Computed values

AlScYIn [F-43m, No. 216] / LDA / unit-cell volume (16 atoms) 344.0 Å³